Within DFT (r2SCAN), IrCu2 in C2/m is found to have an interband contribution to ε_2 at 3 eV of 16 and an interband contribution to ε_2 at 5 eV of 6.5.

a (11-1)-oriented Ca5(BO3)3F surface in Cm (top layer Ca, then O, from the bulk band edges) was studied in hybrid DFT (HSE06), where its surface EA equals -0.46 eV.

Within DFT (r2SCAN), CaZnGa6 in P4/mmm is found to have a bare intraband plasma frequency ħω_p of 5.62 eV, a smallest eigenvalue of the unscreened plasma frequency tensor of 3.62 eV, an energy of the lowest plasmon mode of 13.91 eV, a localized surface plasmon resonance quality factor −ε_1/ε_2 at 633 nm of 0.19, a solar absorptance of an opaque sample of 30 % and a visible light transmittance of a 10 nm film of 18 %.

Within DFT (r2SCAN), La3AgIn2 in P-3m1 is found to have an orbital-resolved DOS at E_F for La 5d (eV⁻¹ per La atom) of 1.19, an orbital-resolved DOS at E_F for La 4f (eV⁻¹ per La atom) of 0.085, an orbital-resolved DOS at E_F for Ag 4d (eV⁻¹ per Ag atom) of 0.080, an orbital-resolved DOS at E_F for In 5s (eV⁻¹ per In atom) of 0.032 and an orbital-resolved DOS at E_F for In 5p (eV⁻¹ per In atom) of 0.48.

A neutral oxygen vacancy defect in ordered Mg0.5Zn0.5O in R-3m (at the O-rich extreme) was studied in DFT (r2SCAN), where its formation energy E_f equals 5.67 eV.

cubic YOF in F-43m was studied in r²SCAN+U, at the ground state's structure, where its estimated energy of the trivalent cerium 5d state below the bottom of the conduction band equals 1.01 eV.

Mg5Ir6Si in Immm was studied in DFT (r2SCAN), where its ω_p equals 6.03 eV, its root mean square (RMS) electron velocity on the Fermi surface equals 7.26 ×10⁵ m/s, its interconnect figure of merit ρλ equals 10.9 ×10⁻¹⁶ Ω m², its lowest free-carrier plasma energy equals 5.84 eV, its ω_p,max equals 6.17 eV and its resistivity scaling figure of merit ρλ for the best axis equals 10.4 ×10⁻¹⁶ Ω m².

V5Ru in Cmmm was studied in hybrid DFT (HSE06), where its heat of formation equals -0.31 eV atom⁻¹.